Compound; Space group; System; Theory; Remark; Surface energy [J/m²]
(051)-oriented Ni2PtSi6 surface; Immm; no spin; DFT-LDA; -; 1.24
Ta2Nb9; C2/m; (001) surface, 18.6 Å film; HSE06 hybrid DFT; doubtful: it includes the strain energy of another functional's geometry; 2.70
(110)-oriented orthorhombic magnesium germanium nitride surface; -; -; r2SCAN meta-GGA; -; 1.92
hafnium triselenide (HfSe3); P2_1/m; (10-2) facet; r2SCAN+rVV10; -; 0.37
(110)-oriented CuAl5Se8 surface; F-43m; -; r2SCAN meta-GGA; -; 0.50
CaPdSeO6; P312; (11-20) surface, 10.0 Å film; HISS; doubtful: it includes the strain energy of another functional's geometry; 1.45
(105)-oriented CaRh2Ge2 surface; I4/mmm; -; DFT-LDA; -; 1.40
(001)-oriented TbAl4 surface; Imma; half a layer of Al termination above TbAl; r2SCAN meta-GGA; -; 1.26
(010)-oriented Cd3Bi4Sb2 surface; P-1; -; r2SCAN+rVV10; -; 0.46
(02-21)-oriented Ce3Rh4 surface; R-3; -; r2SCAN meta-GGA; -; 1.25
(30-1)-oriented Na2BaMo2O8 surface; C2/c; -; r2SCAN meta-GGA; perhaps lowered by a distortion; 0.33
(201)-oriented Zr2Ir2GeTe surface; P-4m2; -; DFT (PBEsol); may be polar; 1.74
(021)-oriented MnFe3Al surface; P2_1/c; -; r2SCAN meta-GGA; -; 2.09
CoCu3Al6; P3m1; (11-20) surface, no spin; r2SCAN meta-GGA; -; 1.46
(130)-oriented HgCd2Te3 surface; Imm2; -; r2SCAN+rVV10; -; 0.37
(11-20)-oriented Ba2NiGe surface; R3m; 4.3 Å film; HSE06 hybrid DFT; doubtful: it includes the strain energy of another functional's geometry; 0.50
(01-11)-oriented CaInSi surface; P3m1; -; r2SCAN meta-GGA; -; 0.54
In4PbBi3; I4/mcm; (110) surface; r2SCAN+rVV10; -; 0.55
(100)-oriented LiAuTe surface; F-43m; -; r2SCAN+rVV10; -; 0.47
CdGa4P4S; R3m; (11-20) surface; r2SCAN meta-GGA; -; 0.78
(001)-oriented ordered ScTa0.5Nb0.5Ge surface; P-4m2; 14.7 Å film; HSE06 hybrid DFT; doubtful: it includes the strain energy of another functional's geometry; 1.11
(100)-oriented CaAu3Ga surface; Pa-3; Au termination above CaGa; r2SCAN meta-GGA; -; 0.88
(10-10)-oriented Ca2CuAl3 surface; P6_3/mmc; 14.5 Å film; SCAN+rVV10; doubtful: it includes the strain energy of another functional's geometry; 1.02
(112)-oriented ordered Sr0.8Ca0.2Te surface; I4/mmm; SrTe termination above SrTe and CaTe; r2SCAN+rVV10; -; 0.52
(110)-oriented K3BAs2 surface; C2/c; KAs termination above K; r2SCAN+rVV10; -; 0.33
(11-20)-oriented Ca2Mg(CO3)3 surface; P31c; -; r2SCAN meta-GGA; -; 0.90
(120)-oriented Pt2B surface; Pnnm; -; r2SCAN meta-GGA; -; 1.57
(11-21)-oriented 1T-germanium ditelluride surface; -; -; r2SCAN+rVV10; perhaps lowered by a distortion; 0.20
(111)-oriented Ta4Mo3Fe surface; Pmmm; -; r2SCAN meta-GGA; -; 3.05
(121)-oriented BeCdSn2As4 surface; I-4; -; r2SCAN+rVV10; -; 0.78
(110)-oriented Fe3Rh surface; Fm-3m; -; r2SCAN meta-GGA; -; 2.41
NdAc3Be4O10; P1; (11-2) surface; r2SCAN meta-GGA; may be polar; 1.42